Computed values

[r²SCAN] CaRhO3 (Cmcm, no. 63), (001) slab, outermost layer CaO, subsurface O: work function = 3.59 eV
[r²SCAN] Zr3NbSb (C2/m, no. 12): volume = 21.7 Å³ per atom
[r²SCAN] CaPdP (I41md): interband ε2 (0.5 eV) = 34, interband ε2 (0.75 eV) = 8.0, interband ε2 (1 eV) = 8.1, interband ε2 (1.25 eV) = 8.8, interband ε2 (1.5 eV) = 8.1, interband ε2 (2 eV) = 15
[r²SCAN] Nb6SnBi (Pm-3): states at Fermi level with spin-orbit coupling = 1.13 per eV per atom
[PBEsol] Sc2SbSe (R-3m, no. 166), biaxially strained by -3.6% in the (11-20) plane: density of states within about 0.2 eV of the Fermi level = 0.474 states/eV per atom, mean Fermi velocity = 4.902 10⁵ m/s, energy relative to the unstrained cell = 29.37 meV/atom, mean in-plane stress, positive in tension = -6.311 GPa
[r2SCAN+U+rVV10] FrMnBr3 (P63/mmc, no. 194): energy above hull = 0.0 meV/atom, density = 5.22 g/cm³, formation energy with spin-orbit coupling = -1.619 eV/atom
[r2SCAN+U+rVV10] NiZrSnO6 (P6322, no. 182): net moment = 0.00 μB per atom
[r2SCAN+rVV10] Cs2PuBr4 (I4/mmm): volume = 43.1 Å³ per atom
[the study of adsorption in HSE06 (starting from r2SCAN's structures)] eta-Hf3N2 (R-3m, no. 166), (0001) slab: adsorption energy of H by HSE06 = -1.51 eV
[HSE06] Sr2BiCoTi2O9 (P-3m1, no. 164): theoretical band gap = 3.65 eV
[r2SCAN+U] KPuO3Cl (Cmcm, no. 63): net moment = 0.33 μB per atom
[r²SCAN] Ba3Cu2Sn7 (Cmmm): absorption of a small sphere in water (400 to 700 nm) = 20 μm²/μm³, absorption of a small sphere in water (700 to 1350 nm) = 4.9 μm²/μm³